Calculated properties

r²SCAN + spin-orbit coupling predicts that monoclinic Hf<sub>2</sub>CoNi<sub>6</sub> (space group C2/m) has a magnetic anisotropy constant of 0.18 MJ/m³, a magnetic anisotropy energy of 0.12 meV per magnetic atom, a magnetic anisotropy field of 1.9 T, a magnetic hardness parameter of 2.03, a bound on the energy product of 11 kJ/m³ and a spin magnetisation of 0.23 T. r²SCAN + spin-orbit coupling predicts that hexagonal VMoSe<sub>2</sub>S<sub>2</sub> (space group P-6m2) has a magnetic anisotropy constant of -0.13 MJ/m³, a magnetic anisotropy energy of -0.092 meV per magnetic atom and a spin magnetisation of 0.10 T. r²SCAN + spin-orbit coupling gives monoclinic RhPd<sub>8</sub>Pt<sub>2</sub> (space group C2/m) a magnetic anisotropy constant of 1.70 MJ/m³, a magnetic anisotropy energy of 1.7 meV per magnetic atom, a magnetic hardness parameter of 3.65, a bound on the energy product of 32 kJ/m³ and a spin magnetisation of 0.40 T. r²SCAN + spin-orbit coupling gives tetragonal Mn<sub>3</sub>Pd<sub>4</sub>Zn (space group I4/mmm) a magnetic anisotropy constant of -0.38 MJ/m³ and a magnetic anisotropy energy of -0.093 meV per magnetic atom. r²SCAN + spin-orbit coupling gives rhombohedral Pd<sub>5</sub>Pt<sub>3</sub> (space group R-3m) a magnetic anisotropy constant of 2.14 MJ/m³, a magnetic anisotropy energy of 0.20 meV per magnetic atom, a magnetic anisotropy field of 17 T, a magnetic hardness parameter of 5.17, a bound on the energy product of 20 kJ/m³ and a spin magnetisation of 0.32 T. r²SCAN + spin-orbit coupling gives Ti2MnPtSb2 (space group R3m) a magnetic anisotropy constant of 0.57 MJ/m³, a magnetic anisotropy energy of 0.41 meV per magnetic atom and a spin magnetisation of 0.10 T. r²SCAN + spin-orbit coupling gives Ti4VS8 (space group R-3m) a magnetic anisotropy constant of -0.032 MJ/m³, a magnetic anisotropy energy of -0.024 meV per magnetic atom and a spin magnetisation of 0.05 T. r²SCAN + spin-orbit coupling gives tetragonal Y<sub>2</sub>NbMnSi<sub>2</sub> (space group P-4m2) a magnetic anisotropy constant of 0.20 MJ/m³, a magnetic anisotropy energy of 0.15 meV per magnetic atom, a magnetic anisotropy field of 1.6 T, a magnetic hardness parameter of 1.55, a bound on the energy product of 21 kJ/m³ and a spin magnetisation of 0.32 T. r²SCAN + spin-orbit coupling predicts that ZrTi3Fe4 (space group P4/mmm) has a magnetic anisotropy constant of 0.13 MJ/m³, a magnetic anisotropy energy of 0.018 meV per magnetic atom, a magnetic anisotropy field of 1.3 T, a magnetic hardness parameter of 1.63, a bound on the energy product of 12 kJ/m³ and a spin magnetisation of 0.25 T. r²SCAN + spin-orbit coupling gives monoclinic manganese selenophosphate (space group C2/m) a magnetic anisotropy constant of 0.0040 MJ/m³ and a magnetic anisotropy energy of 0.0029 meV per magnetic atom. r²SCAN + spin-orbit coupling predicts that monoclinic FrCrBr<sub>3</sub> (space group C2/m) has a magnetic anisotropy constant of 0.17 MJ/m³ and a magnetic anisotropy energy of 0.17 meV per magnetic atom. r²SCAN + spin-orbit coupling gives CrCoRh4Ga2 (space group P4/mmm) a magnetic anisotropy constant of -0.73 MJ/m³, a magnetic anisotropy energy of -0.24 meV per magnetic atom and a spin magnetisation of 0.56 T. r²SCAN + spin-orbit coupling predicts that monoclinic CrGe<sub>2</sub>F<sub>6</sub> (space group C2/c) has a magnetic anisotropy constant of 0.085 MJ/m³ and a magnetic anisotropy energy of 0.067 meV per magnetic atom. r²SCAN + spin-orbit coupling predicts that monoclinic Co<sub>4</sub>MnS<sub>8</sub> (space group C2/m) has a magnetic anisotropy constant of 0.068 MJ/m³, a magnetic anisotropy energy of 0.086 meV per magnetic atom and a spin magnetisation of 0.19 T. r²SCAN + spin-orbit coupling predicts that cubic Rb<sub>2</sub>ZnMnF<sub>6</sub> (space group Fm-3m) has a magnetic anisotropy constant of -0.034 MJ/m³ and a magnetic anisotropy energy of -0.031 meV per magnetic atom. r²SCAN + spin-orbit coupling predicts that monoclinic Fe<sub>7</sub>Ga<sub>3</sub> (space group C2/m) has a magnetic anisotropy constant of 0.94 MJ/m³, a magnetic anisotropy energy of 0.10 meV per magnetic atom, a magnetic anisotropy field of 1.4 T, a magnetic hardness parameter of 0.65, a bound on the energy product of 560 kJ/m³ and a spin magnetisation of 1.68 T. r²SCAN + spin-orbit coupling predicts that tetragonal FeCoRhPt (space group I-4m2) has a magnetic anisotropy constant of 4.18 MJ/m³, a magnetic anisotropy energy of 0.70 meV per magnetic atom, a magnetic anisotropy field of 7.3 T, a magnetic hardness parameter of 1.59, a bound on the energy product of 415 kJ/m³ and a spin magnetisation of 1.44 T. r²SCAN + spin-orbit coupling predicts that trigonal RbLiRuF<sub>6</sub> (space group P312) has a magnetic anisotropy constant of -7.90 MJ/m³, a magnetic anisotropy energy of -7.3 meV per magnetic atom and a spin magnetisation of 0.16 T. r²SCAN + spin-orbit coupling gives monoclinic Mn<sub>2</sub>Pd<sub>3</sub>Au<sub>2</sub> (space group C2/m) a magnetic anisotropy constant of 0.19 MJ/m³ and a magnetic anisotropy energy of 0.066 meV per magnetic atom. r²SCAN + spin-orbit coupling predicts that Nb2MnGa3 (space group R-3m) has a magnetic anisotropy constant of 0.21 MJ/m³ and a magnetic anisotropy energy of 0.12 meV per magnetic atom. r²SCAN + spin-orbit coupling gives orthorhombic LaMnN<sub>2</sub> (space group Pmmn) a magnetic anisotropy constant of 0.18 MJ/m³ and a magnetic anisotropy energy of 0.062 meV per magnetic atom. r²SCAN + spin-orbit coupling gives FeIr2Zn (space group C2/m) a magnetic anisotropy constant of 5.12 MJ/m³, a magnetic anisotropy energy of 1.7 meV per magnetic atom, a magnetic anisotropy field of 16 T, a magnetic hardness parameter of 3.12, a bound on the energy product of 131 kJ/m³ and a spin magnetisation of 0.81 T. r²SCAN + spin-orbit coupling gives CrRu5Al4 (space group P4/mmm) a magnetic anisotropy constant of 0.83 MJ/m³ and a magnetic anisotropy energy of 0.68 meV per magnetic atom. r²SCAN + spin-orbit coupling predicts that tetragonal Co<sub>2</sub>Pd (space group I4/mmm) has a magnetic anisotropy constant of 2.69 MJ/m³, a magnetic anisotropy energy of 0.32 meV per magnetic atom, a magnetic anisotropy field of 5.2 T, a magnetic hardness parameter of 1.42, a bound on the energy product of 334 kJ/m³ and a spin magnetisation of 1.30 T. r²SCAN + spin-orbit coupling predicts that tetragonal Ag<sub>2</sub>MnGeTe<sub>4</sub> (space group I-42m) has a magnetic anisotropy constant of 0.034 MJ/m³ and a magnetic anisotropy energy of 0.052 meV per magnetic atom. r²SCAN + spin-orbit coupling predicts that tetragonal YMnRuSi<sub>2</sub> (space group I-4m2) has a magnetic anisotropy constant of 1.17 MJ/m³, a magnetic anisotropy energy of 0.60 meV per magnetic atom, a magnetic anisotropy field of 7.5 T, a magnetic hardness parameter of 3.07, a bound on the energy product of 31 kJ/m³ and a spin magnetisation of 0.40 T. r²SCAN + spin-orbit coupling predicts that tetragonal CrRh<sub>6</sub>Ga (space group P4/mmm) has a magnetic anisotropy constant of 0.37 MJ/m³ and a magnetic anisotropy energy of 0.25 meV per magnetic atom. r²SCAN + spin-orbit coupling predicts that tetragonal Hf<sub>2</sub>FeRh (space group P4/mmm) has a magnetic anisotropy constant of 0.54 MJ/m³, a magnetic anisotropy energy of 0.22 meV per magnetic atom and a spin magnetisation of 0.14 T. r²SCAN + spin-orbit coupling predicts that rhombohedral Sc<sub>2</sub>Fe<sub>3</sub>Ru (space group R-3m) has a magnetic anisotropy constant of -1.86 MJ/m³, a magnetic anisotropy energy of -0.35 meV per magnetic atom and a spin magnetisation of 0.79 T. r²SCAN + spin-orbit coupling predicts that monoclinic MnRhSe<sub>4</sub> (space group P2/m) has a magnetic anisotropy constant of 0.25 MJ/m³. r²SCAN + spin-orbit coupling predicts that Sc2Ni3Pt3 (space group Pmmm) has a magnetic anisotropy constant of 0.46 MJ/m³, a magnetic anisotropy energy of 0.11 meV per magnetic atom and a spin magnetisation of 0.13 T. r²SCAN + spin-orbit coupling gives tetragonal Pd<sub>9</sub>Cu<sub>2</sub>Au (space group P4/mmm) a magnetic anisotropy constant of -0.0053 MJ/m³, a magnetic anisotropy energy of -0.0007 meV per magnetic atom and a spin magnetisation of 0.08 T.